When Zn2FeNpO6 [P-1, No. 2] is calculated with r2SCAN+U, the site-resolved magnetic moment (Fe) is 3.39 μ_B and the site-resolved magnetic moment (Np) is 1.14 μ_B.

When a Si_Ga center in gallium(III) telluride [Cc, No. 9] (Wyck. 4a, frac. coords. 0.03 0.25 0.5, most defect-favoring growth limit) is calculated with r2SCAN+rVV10 with HSE06 band edges (remark: further charges may be stable), the formation energy (EF = Eg/2) is 0.81 eV.

We ran r2SCAN+rVV10 shifted to the HSE06 gap on RbAgCeCl6 [P-31c] and found that its RI (long-wavelength limit) is 1.82, its electronic dielectric constant is 3.31, its index of refraction n for 589 nm light is 2.23, its zero-frequency electronic birefringence Δn(0) is 0.116, its refractive-index anisotropy at 589 nm is 0.556 and its threshold energy for direct absorption of 1 per micrometer is 2.20 eV.

We ran r2SCAN+rVV10 with HSE06 band edges on a N_Se center in ordered Cd0.5Zn0.5Se [P-4m2, No. 115] (under the most favorable growth conditions for the defect) (remark: further charges may be stable) and found that its formation energy E_f of the defect with charge +1 for a Fermi level at the top of the valence band is 3.78 eV, its formation energy E_f of the defect with charge 0 for a Fermi level at the top of the valence band is 3.06 eV and its formation energy E_f of the defect with charge -1 for a Fermi level at the top of the valence band is 3.29 eV.

When Ce5Zr2O12 [C2/m, No. 12] is calculated with r2SCAN+U, the principal component of the electric field gradient at the zirconium site is 4.77 ×10²¹ V/m², the ηQ(Zr) is 0.21, the magnitude of e²qQ/h at the Zr site is 20.3 MHz and the position of the highest-frequency peak in the zirconium NQR spectrum is 6.03 MHz.

We ran HSE on BaAuCu2 [R-3m] and found that its near-Fermi-level density of states (DOS, window half-width ≈ 0.2 eV) is 0.381 states/eV per atom, its Fermi-surface average of vF is 6.549 10⁵ m/s, its Voigt–Reuss–Hill shear modulus is 14.74 GPa, its VRH Young's modulus is 40.29 GPa, its elastic constant C11 is 104.7 GPa and its elastic constant C12 is 62.58 GPa.

When Sr2MnPdO6 [R-3, No. 148] is calculated with r2SCAN+U, the closest Mn–O contact distance is 1.92 Å, the closest Pd–O contact distance is 2.01 Å and the closest Sr–O contact distance is 2.46 Å.

We ran GGA-PBEsol on Mn2Ni3 [R-3m, No. 166] ((10-10)-plane biaxial strain: -3.6%) (remark: doubtful) and found that its near-Fermi-level density of states (DOS, window half-width ≈ 0.2 eV) is 1.591 states/eV per atom and its largest local spin magnetic moment μ_spin is 0.407 μ_B.

When SbOF3 [Immm, No. 71] is calculated with r2SCAN+rVV10, the per-atom electron population of the occupied Sb(5s) states is 0.6, the occupied Sb 5s band center relative to the valence band maximum is -8.63 eV, the per-atom electron population of the occupied Sb(5p) states is 0.9, the occupied Sb 5p band center relative to the valence band maximum is -5.20 eV, the per-atom electron population of the occupied O(2p) states is 5.1 and the occupied O 2p band center relative to the valence band maximum is -1.63 eV.

When Li4Mn2Ti3V3O16 [P1, No. 1] is calculated with r2SCAN+U, the net spin moment is 0.00 μB per atom.

When magnesium orthosilicate [I-42d, No. 122] is calculated with HSE06+BSE, the binding energy Eb of the lowest-energy direct exciton is 0.738 eV, the lowest optically allowed excitonic transition energy is 5.628 eV and the n at 589 nm including e–h interaction is 1.692. In the lab, Mg2SiO4 (forsterite) shows a refractive index of 1.65 (at 589 nm, mean of principal indices).

When the (114) AgIn3P2Se2 surface [P-4m2, No. 115] (outermost layer AgIn3P2Se2, subsurface AgIn3P2Se2) is calculated with r2SCAN+rVV10, the outward displacement of the outermost P atoms relative to the slab centre is 0.19 Å and the outward displacement of the outermost Ag atoms relative to the slab centre is -0.58 Å.

When CaZr(AsO4)2 [I-4m2, No. 119] is calculated with DD-r2SCANH with spin-orbit coupling, the computed bandgap energy is 7.18 eV.

When Sr2PbSi3O9 [P-1, No. 2] is calculated with r²SCAN, the average volume per atom is 14.5 Å3/atom.

We ran TPSS on FeAlGe [P4/nmm, No. 129] and found that its near-Fermi-level density of states (DOS, window half-width ≈ 0.2 eV) is 0.579 states/eV per atom.

When Ba2LuPO6 [Fm-3m, No. 225] (+1.6% equibiaxial strain in (001), other strain components zero) is calculated with r²SCAN, the static dielectric constant is 25.6.

We ran r2SCAN+rVV10 on CsNpTeSe [R3m, No. 160] and found that its electron density-of-states effective mass is 0.99 mₑ, its conduction band effective density of states Nc at 300 K is 2.5e+19 cm⁻³, its energy separation to the next conduction band of the same spin is 0.16 eV, its valence-band hole effective mass is 1.0 mₑ, its hole DOS mass mdh is 3.3 mₑ and its effective density of states in the valence band at 300 K is 1.5e+20 cm⁻³.

We ran r²SCAN on BaPtP [P2_13, No. 198] and found that its ε2^inter(0.5 eV) is 42, its ε2^inter(0.75 eV) is 35, its ε2^inter(1 eV) is 15, its ε2^inter(1.25 eV) is 12, its ε2^inter(1.5 eV) is 8.7 and its ε2^inter(2 eV) is 11.

When the (11-1) surface of TaO2 [P21/c] (ending in O over O and Ta, from the bulk band edges) is calculated with r²SCAN, the valence band maximum below the vacuum level is 3.87 eV.

We ran r2SCAN+rVV10 with HSE06 band edges on a Cu_i center in palladium thiophosphate [P-3m1, No. 164] (under the most favorable growth conditions for the defect) and found that its formation energy (EF = Eg/2) is 0.90 eV.

We ran r2SCAN+rVV10 on Sr2GaTeSe5 [Cmc21] and found that its N(EF) with SOC is 0.07 per eV per atom.

When amorphous Al0.7Zr0.3O1.2N0.3 on Ge is calculated with r2SCAN with hybrid band edges (remark: a learned potential made the glass; this method failed its lab check), the electron barrier from Ge into Al0.7Zr0.3O1.2N0.3 is 2.016 eV and the hole barrier from Ge into Al0.7Zr0.3O1.2N0.3 is 2.547 eV.

When the (11-20) Pt2NiAg surface [R-3m, No. 166] (slab thickness = 5.5 Å) is calculated with EAM (force field), the specific surface energy is 2.14 J m-2.

We ran PET-OMAD-S (machine-learned potential) on LaHfN2 [R-3m, No. 166] and found that its frequency of the lowest Γ-point optical mode (negative values denote imaginary frequencies) is 80.03 cm-1.